{"formula": "InGa5B2P8", "sg": "R3m, no. 160", "xc": "PET-OMat-S (machine-learned potential)", "elastic constant C44 [GPa]": 45.00, "ν_VRH": 0.251, "empirical Vickers hardness estimate [GPa]": 7.414, "polycrystalline longitudinal sound velocity [km s⁻¹]": 6.090, "speed of sound (shear waves, polycrystal) [km s⁻¹]": 3.511, "Debye temperature from elastic constants [K]": 434.2}
{"formula": "BaMg2Bi2O8", "sg": "R-3, no. 148", "xc": "PET-OMat-S+D3(BJ) (machine-learned potential)", "elastic constant C44 [GPa]": 27.66, "ν_VRH": 0.259, "polycrystalline longitudinal sound velocity [km s⁻¹]": 3.835, "speed of sound (shear waves, polycrystal) [km s⁻¹]": 2.186, "Debye temperature from elastic constants [K]": 294.5}
{"formula": "LaCuO2", "sg": "P63/mmc", "xc": "GGA-PBEsol", "elastic constant C44 [GPa]": 9.97, "ω_max(Γ) of the simulation cell [cm⁻¹]": 712.3, "ν_VRH": 0.390}
{"formula": "In2Al2PSb3", "sg": "R3m, no. 160", "xc": "PET-OMat-S (machine-learned potential)", "elastic constant C44 [GPa]": 20.61, "ν_VRH": 0.290, "empirical Vickers hardness estimate [GPa]": 3.351, "polycrystalline longitudinal sound velocity [km s⁻¹]": 4.035, "speed of sound (shear waves, polycrystal) [km s⁻¹]": 2.195, "Debye temperature from elastic constants [K]": 233.0}
{"formula": "Zr2V2C3N", "sg": "R-3m, no. 166", "case": "same cell size and shape as Ti2V2C3N", "xc": "PET-MAD-S 1.6 (machine-learned potential)", "elastic constant C44 [GPa]": 311.2, "ν_VRH": 0.249, "polycrystalline longitudinal sound velocity [km s⁻¹]": 9.875, "speed of sound (shear waves, polycrystal) [km s⁻¹]": 5.706, "Debye temperature from elastic constants [K]": 893.1}
{"formula": "Ba2Cd2Sb2O", "sg": "I4/mmm", "xc": "SevenNet-l3i5 (machine-learned potential)", "elastic constant C44 [GPa]": 8.87, "ν_VRH": 0.407}
{"formula": "Ge2ScSbSe5", "sg": "R3m, no. 160", "xc": "r2SCAN+rVV10", "elastic constant C44 [GPa]": 13.32, "ν_VRH": 0.275}
{"formula": "NaMgSb", "sg": "F-43m", "xc": "GGA-PBEsol", "elastic constant C44 [GPa]": 20.80, "ν_VRH": 0.246, "polycrystalline longitudinal sound velocity [km s⁻¹]": 4.279, "speed of sound (shear waves, polycrystal) [km s⁻¹]": 2.484, "Debye temperature from elastic constants [K]": 271.5}